Calculated properties

## alpha-Si3N4 (P31c), Ca on Si's site, site 6c at 0.08 0.51 0
r2SCAN with HSE06 band edges results
ZPL position for electron capture by a center of charge -1: 3.00 eV
lattice relaxation energy for electron capture by the -1 charge state: 0.87 eV
average phonon energy for electron capture in charge state -1: 91 meV
lower bound on the HR factor for electron capture at charge -1: 9.5
classical electron capture barrier ΔE<sub>b</sub> (initial charge -1): 1.32 eV
emission peak energy for radiative electron capture in charge state -1: 2.14 eV

## CaGaNiSr (R3m)
HISS+SOC results
density of states within about 0.2 eV of the Fermi energy: 0.656 states/eV per atom
Fermi-surface average of v<sub>F</sub>: 4.911 10⁵ m/s